First-principles data

Crystal	Symmetry	Case	Functional	Remark	Result	observed
TiSn3S3Se5	Pm	-	r2SCAN+rVV10	doubtful	hole effective mass (harmonic mean over directions) 0.876 m₀	-
C8H8N18O8	P-1	(001) in-plane biaxial strain of -1%	r2SCAN+D4	-	hole effective mass (harmonic mean over directions) 5.017 m₀	-
YScCO	P6_3mc	-	r²SCAN	-	hole effective mass (harmonic mean over directions) 1.186 m₀; median of the optical transition energies 4.112 eV	-
FrLuSe2	R-3m	-	mBEEF	-	hole effective mass (harmonic mean over directions) 0.515 m₀	-
C2H4Se2	Pna2_1	-	rMS-RPBEl	-	hole effective mass (harmonic mean over directions) 2.182 m₀	-
carbon ditelluride	R-3m	-	OFR2	-	hole effective mass (harmonic mean over directions) 0.594 m₀	-
CsLi2Cl3	P-4m2	lattice parameters set to CsLi2Br3 values	GGA-PBEsol	doubtful	hole effective mass (harmonic mean over directions) 2.615 m₀	-
K4SeSO6	P3m1	-	GGA-PBEsol	doubtful	hole effective mass (harmonic mean over directions) 6.137 m₀	-
TiO2	I41/a	on the lattice of NbO2	optPBE-vdW	-	hole effective mass (harmonic mean over directions) 2.118 m₀	unstrained TiO2 (anatase, I41/amd): hole mass 0.8 m_e (298 K)
ScBiO3	Cc	+0.75% [001] uniaxial strain	GGA-PBEsol	doubtful	hole effective mass (harmonic mean over directions) 1.807 m₀	-
KMg4PAs2	P4/mmm	pressure: 1 GPa	TASK	-	hole effective mass (harmonic mean over directions) 0.671 m₀	-
Al6Se5S	P3m1	pressure: 1 GPa	rev-vdW-DF2	-	hole effective mass (harmonic mean over directions) 0.387 m₀	-